| Formula | Space group | Functional | Onset of direct absorption at 1 per μm [eV] | Calculated onset above band gap [eV] | Onset of direct absorption at 10 per μm [eV] | Direct absorption at 589 nm [per μm] | Efficiency of an ideal solar cell 0.5 μm thick by direct absorption [%] |
|---|---|---|---|---|---|---|---|
| orthorhombic hafnium oxide (HfO2) | Pmn21 | r²SCAN shifted to the HSE06 gap | 5.92 | 0.45 | 6.75 | 0.00 | 0.0 |
| triclinic C4H6N6O6 | P-1 | r²SCAN+rVV10 shifted to the HSE06 gap | 3.11 | 0.00 | 3.33 | 0.00 | 3.4 |
| monoclinic CeTeO5 | C2/c | r²SCAN shifted to the HSE06 gap | 3.27 | 0.28 | 3.69 | 0.00 | 2.2 |
| triclinic C10H24AlN3 | P-1 | r²SCAN+rVV10 shifted to the HSE06 gap | 6.01 | 0.42 | 6.38 | 0.00 | 0.0 |
| monoclinic Ba2CoB2O6 | C2/m | r²SCAN+U shifted to the HSE06 gap | 5.39 | 0.70 | 5.93 | 0.00 | 0.0 |
| monoclinic lead iron chloride (PbFe2Cl8) | C2/m | r²SCAN+U+rVV10 shifted to the HSE06 gap | 3.32 | 0.02 | 3.41 | 0.00 | 2.2 |
| monoclinic thallium actinium tungsten oxide (TlAcW2O8) | C2/c | r²SCAN shifted to the HSE06 gap | 5.13 | 0.21 | 5.25 | 0.00 | 0.0 |
| tetragonal RaHAt | P4/nmm | r²SCAN+rVV10 shifted to the HSE06 gap | 4.12 | 0.46 | 4.72 | 0.00 | 0.0 |